Q: What does r2SCAN shifted to the HSE06 gap give for Tl$_2$Ag(CO$_3$)$_2$ (C2/m)?
A: The direct optical absorption onset E$_{onset}$ at 10 μm⁻¹ is 1.77 eV and the ideal solar cell efficiency η (thickness L = 0.5 μm, direct absorption) is 26.8 %.

Q: What does DFT-HSE06 give for murdochite-type Ni6MnO8 (Fm-3m)?
A: The theoretical E$_g$ is 3.40 eV.

Task: estimate the BEEF-vdW result for ScIrCoGa (F$\bar{4}$3m).
Answer: incompressibility 165 GPa

Task: estimate the DFT-r2SCAN result for Ca$_7$TiN$_6$ (Ibam).
Answer: incompressibility 91 GPa

Q: What does DFT-PBEsol give for Cs$_2$TiBr$_4$Cl$_2$ (I4/mmm) (cell parameters taken from Rb$_2$TiBr$_4$Cl$_2$)?
A: The min. optical phonon freq. at Γ (imag. as negative) is 32.99 cm⁻¹, the average ε$_∞$ is 4.157 and the mean long-wavelength refractive index is 2.039.

Task: estimate the DFT-r2SCAN result for BaSrSn$_2$ (Amm2).
Answer: number of 5p electrons per barium atom in filled states 6.0, centroid of the occupied Ba 5p PDOS (E$_F$ = 0) -14.18 eV, number of 5s electrons per tin atom in filled states 1.6, centroid of the occupied Sn 5s PDOS (E$_F$ = 0) -7.26 eV, number of 5p electrons per tin atom in filled states 3.6 and centroid of the occupied Sn 5p PDOS (E$_F$ = 0) -1.98 eV

Task: estimate the r2SCAN+rVV10 result for CsTlRuO$_4$ (I$\bar{4}$).
Answer: ΔE$_f$ -1.10 eV/atom

Q: What does r2SCAN+rVV10 give for CsKTiSe3 (C2/m)?
A: The principal EFG component V$_{zz}$ at the Cs site is 2.82 ×10²¹ V/m², the asymmetry parameter of the electric field gradient at Cs is 0.83, the modulus of the cesium nuclear quadrupole coupling e²Qq/h is 0.234 MHz, the frequency of the uppermost Cs NQR line is 0.046 MHz, the principal EFG component V$_{zz}$ at the K site is -1.05 ×10²¹ V/m² and the asymmetry parameter of the electric field gradient at K is 0.37.

Q: What does r2SCAN+rVV10 give for the Sn(100)/Mo$_3$Al$_2$C(100) interface?
A: The work of separation per unit area is 2.56 J/m², the closest atomic contact across the interface is 2.70 Å and the contact potential difference Φ(Sn) − Φ(Mo$_3$Al$_2$C) is -0.183 eV.

Q: What does DFT-r2SCAN give for MgBe$_2$S$_3$ (Cc)?
A: The C$_{46}$ is -13.5 GPa.

Q: What does PET-OMat-S (machine-learned potential) give for Ba$_4$Hg (I4/m) (cell parameters taken from Ba$_4$Zn)?
A: The min. optical phonon freq. at Γ (imag. as negative) is 40.79 cm⁻¹.

Q: What does r2SCAN+U give for CaFeO$_2$ (C2/m)?
A: The ΔE$_f$ is -2.34 eV/atom.

Task: estimate the HSE06+BSE result for Ag$_5$BiF$_8$ (C2/m).
Answer: electron–hole binding energy of the lowest direct excitonic state 1.142 eV

Q: What does r2SCAN with HSE06 band edges give for the H$_{i}$ defect in indium fluoride (R$\bar{3}$c) (growth conditions most conducive to defect formation)?
A: The formation energy (charge +1, Fermi level at VBM) is -3.77 eV and the formation energy (charge -1, Fermi level at VBM) is 8.08 eV.

Task: estimate the DFT-r2SCAN result for LaRh$_3$In$_2$ (P6/mmm).
Answer: ρλ figure of merit along the worst transport axis 20.7 ×10⁻¹⁶ Ω m²

Q: What does DFT-HSE06 give for Na$_2$HfS$_3$ (C2/m)?
A: The theoretical direct band gap is 3.17 eV, the theoretical E$_g$^SOC is 2.96 eV and the theoretical lowest direct bandgap including spin-orbit interaction is 3.16 eV.